Calculated properties

formula, symmetry, system, method, result
Co4PtNi, P6/mmm, under 3 GPa pressure, r2SCAN meta-GGA, lowest optical-branch frequency at the BZ center (negative for an imaginary mode) -68.42 cm-1
SrAuSi, P-6m2, -, optPBE-vdW, lowest optical-branch frequency at the BZ center (negative for an imaginary mode) 94.25 cm-1
SrMg2Y, P4/mmm, -, GGA-PBEsol, lowest optical-branch frequency at the BZ center (negative for an imaginary mode) 89.26 cm-1; basal-plane resistivity due to electron-phonon scattering at room temperature 54.69 μΩ·cm; phonon resistivity ρph parallel to c at room temperature 113.0 μΩ·cm; electron-phonon interaction constant lambda 0.497; electronic MFP λe (T = 300 K) 3.026 nm
Sc2HfZn, P4/mmm, -, GGA-PBEsol, lowest optical-branch frequency at the BZ center (negative for an imaginary mode) 108.7 cm-1